{"formula": "FeNi2Zn", "sg": "I4/mmm", "xc": "r²SCAN", "ρ × λ (worst axis) [×10⁻¹⁶ Ω m²]": 12.6, "transport spin polarization Pt [%]": 81}
{"formula": "tetragonal W-Cr compound WCr₈", "sg": "#139", "xc": "r²SCAN", "ρ × λ (worst axis) [×10⁻¹⁶ Ω m²]": 36.0}
{"formula": "orthorhombic Ni-Ru-Al compound NiRu₅Al₆", "sg": "#71", "xc": "r²SCAN", "ρ × λ (worst axis) [×10⁻¹⁶ Ω m²]": 12.2}
{"formula": "orthorhombic V-Mo-Al compound V₆MoAl", "sg": "#38", "xc": "r²SCAN", "ρ × λ (worst axis) [×10⁻¹⁶ Ω m²]": 17.9}
{"formula": "tetragonal Ba-Sn-Bi compound Ba₂SnBi₄", "sg": "#139", "xc": "r²SCAN+rVV10", "ρ × λ (worst axis) [×10⁻¹⁶ Ω m²]": 34.4}
{"formula": "monoclinic ordered CaAuGa₀.₅Al₁.₅", "sg": "#8", "xc": "r²SCAN", "ρ × λ (worst axis) [×10⁻¹⁶ Ω m²]": 30.5}
{"formula": "trigonal lead aluminum iridium oxide (PbAlIrO₆)", "sg": "#163", "xc": "r²SCAN", "ρ × λ (worst axis) [×10⁻¹⁶ Ω m²]": 759}
{"formula": "CaY2In9", "sg": "P4/mmm", "xc": "r²SCAN", "ρ × λ (worst axis) [×10⁻¹⁶ Ω m²]": 13.1}